| crystal | symmetry | case | functional | remark | result |
|---|---|---|---|---|---|
| TiAsTe | Immm | - | DFT-r2SCAN | - | plasma frequency 1.61 eV; rms Fermi velocity 4.34 ×10⁵ m/s; resistivity times mean free path 86.4 ×10⁻¹⁶ Ω m²; lowest plasma frequency 1.25 eV; highest plasma frequency 1.98 eV; resistivity times mean free path along best axis 60.3 ×10⁻¹⁶ Ω m² |
| Bi3InO6 | Ia-3 | - | r2SCAN+rVV10 | - | net magnetic moment 0.00 μB/atom |
| wurtzite GaN | P63mc | Be on Ga's site next to Cd on Ga's site | DFT-HSE06 | - | transition level above valence band (-1/-2) 1.18 eV; transition level below conduction band (-1/-2) 2.01 eV |
| Ti3Co4Zn | R-3m | - | DFT-r2SCAN | - | bulk modulus 167 GPa |
| MoC | P6_3/mmc | - | DFT-PBEsol | - | bulk modulus 290 GPa |
| Cr2OCl2 | Fddd | - | r2SCAN+U | - | energy above hull 51 meV/atom; density 3.36 g/cm³ |
| double perovskite Sr2CaMoO6(111) slab | - | - | DFT-r2SCAN | - | surface ionization energy 5.45 eV |
| a-Si25.2Al7.5Mg2.8O64.5 | - | - | DFT-HSE06 | a learned potential made the glass | calculated gap with tail states 5.862 eV |
| Sc2Cu6Al | P-3m1 | - | DFT-r2SCAN | - | field gradient Vzz (Sc) 0.30 ×10²¹ V/m²; field gradient's asymmetry (Sc) 0.01; quadrupole coupling size (Sc) 1.62 MHz; highest NQR line (Sc) 0.346 MHz; field gradient Vzz (Cu) 1.64 ×10²¹ V/m²; field gradient's asymmetry (Cu) 0.78 |
| Sc3Ti3C5 | Cm | - | DFT-r2SCAN | the magnetic order is undecided | net magnetic moment 0.09 μB/atom |
| InSb(110)/CoSb3(110) junction | - | - | r2SCAN+rVV10 | - | shortest distance across 2.49 Å |
| Ca3Zn3Al | C2/m | - | DFT-r2SCAN | - | permittivity at 633 nm (ε1) -10; permittivity at 633 nm (ε2) 12 |